DFT results

Crystal	Symmetry	System	Method	Result
ordered CdS₀.₂Te₀.₈	#82	-	LDA	frequency of the lowest Γ-point optical mode (negative values denote imaginary frequencies) 41.59 cm⁻¹
GaSF	#160	at 2 GPa	rVV10	frequency of the lowest Γ-point optical mode (negative values denote imaginary frequencies) 109.5 cm⁻¹
TaW3C2N2	P3m1	-	GGA-PBEsol	frequency of the lowest Γ-point optical mode (negative values denote imaginary frequencies) 104.3 cm⁻¹; phonon resistivity ρ_ph perpendicular to c at T = 300 K 45.73 μΩ·cm; phonon-limited electrical resistivity ρ_c at 300 K 55.25 μΩ·cm; λ_ep 0.802; electron mean free path (EMFP) at 300 K 3.741 nm
In2Al3P4As	R3m	on the lattice of In2Ga3P4As	r²SCAN	frequency of the lowest Γ-point optical mode (negative values denote imaginary frequencies) 42.52 cm⁻¹